Calculated properties

r²SCAN+U run on Ca1 Fe1 O2 (space group P4̄2₁m) finished: volume of the conventional unit cell = 102.5 Å³, number of formula units Z = 2, volume per atom = 12.81 Å³